Calculated properties

According to DFT-r2SCAN, GdAu₂In (space group Fm3̄m, cubic) has a states at the Fermi level per eV per atom of its element (Gd 5d) of 0.68, a states at the Fermi level per eV per atom of its element (Gd 4f) of 0.035, a states at the Fermi level per eV per atom of its element (Au 5d) of 0.086, a states at the Fermi level per eV per atom of its element (In 5s) of 0.030 and a states at the Fermi level per eV per atom of its element (In 5p) of 0.51.
According to DFT-r2SCAN, LaAg₄Al₂ (space group I4/mmm, tetragonal) has a states at the Fermi level per eV per atom of its element (La 5d) of 0.91, a states at the Fermi level per eV per atom of its element (La 4f) of 0.096, a states at the Fermi level per eV per atom of its element (Ag 4d) of 0.057 and a states at the Fermi level per eV per atom of its element (Al 3p) of 0.43.
At the r2SCAN+rVV10 level, Pb2Bi2Te5 (space group P-3m1) shows a states at the Fermi level per eV per atom of its element (Pb 6s) of 0.008, a states at the Fermi level per eV per atom of its element (Pb 6p) of 0.020, a states at the Fermi level per eV per atom of its element (Bi 6s) of 0.001, a states at the Fermi level per eV per atom of its element (Bi 6p) of 0.15, a states at the Fermi level per eV per atom of its element (Te 5s) of 0.008 and a states at the Fermi level per eV per atom of its element (Te 5p) of 0.042.
According to DFT-r2SCAN, Sc₄SnC₂Te (space group P6̄m2, hexagonal) has a states at the Fermi level per eV per atom of its element (Sc 3d) of 0.64, a states at the Fermi level per eV per atom of its element (Sn 5s) of 0.026, a states at the Fermi level per eV per atom of its element (Sn 5p) of 0.35, a states at the Fermi level per eV per atom of its element (C 2p) of 0.028, a states at the Fermi level per eV per atom of its element (Te 5s) of 0.003 and a states at the Fermi level per eV per atom of its element (Te 5p) of 0.29.